We ran r²SCAN on Cu2Au3Al (Cmmm) and found that its lightness in the CIE L*a*b* color space is 85, its CIE 1976 a* coordinate is 8, its CIELAB b* is 14 and its CIE 1976 a,b chroma is 16.